Calculated properties

Compound & Symmetry & Method & Result \\
\hline
K₂LiPS₄ & Fddd & r²SCAN+rVV10 & electron effective mass along the a axis 1.1 m_0; me* along c 1.6 m_0; effective mass of electrons along the crystallographic b axis 2.7 m_0 \\
Sr6BiAl(BO3)6 & R-3 & r2SCAN meta-GGA & in-plane (ab) electron effective mass 6.0 m_0; me* along c 4.6 m_0 \\
CaPbHgO₄ & P2/m & r2SCAN meta-GGA & me* at 7° from [10−1] 0.23 m_0; effective mass of electrons along the crystallographic b axis 0.25 m_0; me* (23° from a*) 0.26 m_0 \\
KBiGeS₃ & P2₁/m & r²SCAN+rVV10 & effective mass of electrons along the crystallographic b axis 0.18 m_0; me* at 15° from [101] 1.1 m_0; me* at 2° from [10−1] 2.2 m_0 \\
NaHg₂AcF₈ & P2/m & r2SCAN meta-GGA & electron effective mass along a direction 15° from [100] 0.62 m_0; electron effective mass perpendicular to that direction 0.54 m_0 \\
K₂WOCl₅ & I4mm & r²SCAN+U+rVV10 & in-plane (ab) electron effective mass 4.1 m_0; me* along c 2.3 m_0 \\
K2Pd3S4 & Fddd & r2SCAN meta-GGA & effective mass of electrons along the crystallographic b axis 0.81 m_0; me* along c 0.96 m_0; electron effective mass along the a axis 1.9 m_0 \\
PbGaCl₃ & C2/m & r²SCAN+rVV10 & effective mass of electrons along the crystallographic b axis 0.43 m_0; electron effective mass along a direction 15° from [100] 0.72 m_0; electron effective mass at 15° from the normal to the ab plane 2.6 m_0 \\
C₂H₄NaO₆P & P2/c & r²SCAN+rVV10 & effective mass of electrons along the crystallographic b axis 2.3 m_0; effective mass mn* for electrons 10° away from the c axis 11 m_0; me* (10° from a*) 38 m_0 \\
ZnCrF₅ & P2₁/c & r²SCAN+U & me* along c 0.82 m_0; effective mass of electrons along the crystallographic b axis 34 m_0 \\
PdP2O6 & Pmna & r2SCAN meta-GGA & electron effective mass along the a axis 4.3 m_0; effective mass of electrons along the crystallographic b axis 5.0 m_0; me* along c 37 m_0 \\
CuC₃NH₄I & P-1 & r²SCAN+rVV10 & me* (24° from a*) 2.5 m_0; effective mass mn* for electrons 22° away from the c axis 3.9 m_0; electron effective mass perpendicular to the ac plane 22 m_0 \\
ZnPSeS₂ & C2/m & r²SCAN+rVV10 & electron effective mass along a direction 4° from [100] 0.22 m_0; effective mass of electrons along the crystallographic b axis 0.23 m_0; electron effective mass at 4° from the normal to the ab plane 0.62 m_0 \\
RbTlMn₂Br₈ & P-3 & r²SCAN+U+rVV10 & in-plane (ab) electron effective mass 0.80 m_0; me* along c 0.44 m_0 \\
Na₃PuSb₂Te₆ & C2/m & r²SCAN+rVV10 & electron effective mass along a direction 9° from [100] 7.5 m_0; effective mass of electrons along the crystallographic b axis 8.2 m_0; electron effective mass at 9° from the normal to the ab plane 29 m_0 \\
NaSrPaO₄ & Imma & r2SCAN meta-GGA & electron effective mass along the a axis 3.3 m_0; me* along c 21 m_0; effective mass of electrons along the crystallographic b axis 23 m_0 \\
C₈H₇BrN₂ & P2₁/c & r²SCAN+rVV10 & effective mass of electrons along the crystallographic b axis 3.8 m_0; me* at 32° from [10−1] 4.0 m_0; me* at 20° from [101] 9.9 m_0 \\
Ba₂LaAlTe₅ & Cmc2₁ & r²SCAN+rVV10 & electron effective mass along the a axis 0.18 m_0; me* along c 0.64 m_0; effective mass of electrons along the crystallographic b axis 4.6 m_0 \\
C12H32CaO19 & C2 & r²SCAN+rVV10 & electron effective mass along a direction 2° from [100] 5.0 m_0; effective mass of electrons along the crystallographic b axis 6.8 m_0 \\
BeInCl₃ & C2/m & r²SCAN+rVV10 & me* (⊥ bc) 0.35 m_0; effective mass of electrons along the crystallographic b axis 0.53 m_0; me* along c 1.2 m_0 \\
monoclinic AlNbO₄ & - & r2SCAN meta-GGA & effective mass of electrons along the crystallographic b axis 0.69 m_0; electron effective mass at 30° from the normal to the ab plane 2.0 m_0 \\
C13H15O4P & P21 & r²SCAN+rVV10 & effective mass of electrons along the crystallographic b axis 1.6 m_0; electron effective mass along a direction 2° from [100] 8.7 m_0 \\
IrSiS & P2₁ & r2SCAN meta-GGA & me* (5° from a*) 1.0 m_0; effective mass mn* for electrons 5° away from the c axis 2.6 m_0; effective mass of electrons along the crystallographic b axis 3.6 m_0 \\
Sr₄OBr₆ & P6₃mc & r²SCAN+rVV10 & in-plane (ab) electron effective mass 0.32 m_0; me* along c 0.31 m_0 \\
LiBiF₆ & R-3 & r2SCAN meta-GGA & in-plane (ab) electron effective mass 1.5 m_0; me* along c 1.2 m_0 \\
Ca13Y6F43 & R3 & r2SCAN meta-GGA & in-plane (ab) electron effective mass 1.9 m_0; me* along c 2.2 m_0 \\
Rb₂Sc₂PaSe₆ & C2/m & r²SCAN+rVV10 & electron effective mass along a direction 6° from [100] 1.1 m_0; effective mass of electrons along the crystallographic b axis 1.5 m_0; electron effective mass at 6° from the normal to the ab plane 2.1 m_0 \\
Ag₂FeAlO₄ & P-3m1 & r²SCAN+U & in-plane (ab) electron effective mass 1.7 m_0; me* along c 0.43 m_0 \\
CsNa₃I₄ & Cmmm & r²SCAN+rVV10 & electron effective mass along the a axis 0.32 m_0; me* along c 0.33 m_0; effective mass of electrons along the crystallographic b axis 0.33 m_0 \\
Tl₃U₂PuTe₆ & C2/m & r²SCAN+rVV10 & effective mass of electrons along the crystallographic b axis 0.90 m_0; electron effective mass along a direction 2° from [100] 18 m_0 \\
Ba₁₁InAs₉ & Iba2 & r²SCAN+rVV10 & me* along c 1.4 m_0; effective mass of electrons along the crystallographic b axis 1.5 m_0; electron effective mass along the a axis 7.6 m_0 \\
C3H7KN8O4 & P-1 & r²SCAN+rVV10 & electron effective mass at 10° from the normal to the ab plane 12 m_0; electron effective mass along a direction 10° from [100] 36 m_0 \\